First-principles data

rocksalt ClK (Fm-3m) by DFT-PBEsol -> conventional cell volume 241.1 Å³, number of atoms in the cell 8, volume per atom 30.13 Å³
BeMgTe2 (I-42d) by DFT-HSE06 -> volume of the conventional unit cell 440.5 Å³, number of formula units Z 4
Te3Zr (P21/m) by r2SCAN+rVV10 -> unit-cell volume 236.1 Å³, number of atoms in the cell 8
LaIr2Al2 (I4/mmm) by DFT-r2SCAN -> volume of the unit cell 189.1 Å³, number of atoms in the cell 10
AsB (Fmm2) by GFN1-xTB (tight binding) -> cell volume V (Z = 4) 140.8 Å³, volume per atom 17.60 Å³
K2O5Si2 (Cc) by HSE06+D3 -> unit cell volume 1597 Å³, number of atoms in the cell 108, volume per atom 14.79 Å³
NaCl-type IRb by vdW-DF3-opt2 -> cell volume V (8 atoms) 385.4 Å³, volume per atom 48.17 Å³
CaMgSrZn (P4mm) by DFT-r2SCAN -> cell volume V 120.8 Å³, number of formula units Z 1
Na2MgSbH (P4/mmm) by DFT-r2SCAN -> volume of the conventional unit cell (5 atoms) 95.61 Å³
Bi3Pt3O11 (Pn-3) by DFT-r2SCAN -> unit cell volume 833.0 Å³, number of formula units Z 4, volume per atom 12.25 Å³
CoRh2Zn (Fm-3m) by DFT-r2SCAN -> cell volume (16 atoms) 210.9 Å³
B2 MnNi by DFT-PBEsol -> unit cell volume 23.62 Å³, number of atoms in the cell 2